| compound | space group | theory | cell volume (Z = 1) [Å³] |
|---|---|---|---|
| trigonal Ta2SrBa3O9 | No. 164 | r2SCAN+rVV10 | 229.9 |